Calculated properties

Calculations on FeSb<sub>2</sub>O<sub>6</sub> in P4<sub>2</sub>/mnm with r2SCAN+U yield a Fermi-level density of states g(E<sub>F</sub>) in the presence of SOC of 0.019 per eV per atom.
With DFT-r2SCAN, we obtain for TaMn<sub>4</sub>Zn in F-43m a Fermi-level density of states g(E<sub>F</sub>) in the presence of SOC of 0.53 per eV per atom and an E<sub>coh</sub> with spin-orbit coupling of 3.59 eV atom⁻¹.
Calculations on La<sub>2</sub>Pt<sub>4</sub>CuSn<sub>3</sub> in P-4m2 with DFT-r2SCAN yield a Fermi-level density of states g(E<sub>F</sub>) in the presence of SOC of 0.49 per eV per atom.
With r2SCAN+rVV10, we obtain for Am<sub>2</sub>I<sub>5</sub> in P2<sub>1</sub>/m a Fermi-level density of states g(E<sub>F</sub>) in the presence of SOC of 1.49 per eV per atom.
Calculations on Hf<sub>4</sub>FeCoP<sub>2</sub> in Pm with DFT-r2SCAN yield a Fermi-level density of states g(E<sub>F</sub>) in the presence of SOC of 0.47 per eV per atom and an E<sub>coh</sub> with spin-orbit coupling of 5.86 eV atom⁻¹.
Calculations on La<sub>2</sub>Pd<sub>4</sub>Pt<sub>2</sub>Ge in I4/mmm with DFT-r2SCAN yield a Fermi-level density of states g(E<sub>F</sub>) in the presence of SOC of 0.36 per eV per atom.
With r2SCAN+rVV10, we obtain for Cs2Ce2PuS6 in C2/m a Fermi-level density of states g(E<sub>F</sub>) in the presence of SOC of 1.23 per eV per atom.
Calculations on MnSnO4 in I-4m2 with r2SCAN+U yield a Fermi-level density of states g(E<sub>F</sub>) in the presence of SOC of 0.017 per eV per atom.